Computed values

AlTa2O6 (P42/mnm) was studied in PBE0, where its calculated E_gap equals 2.21 eV.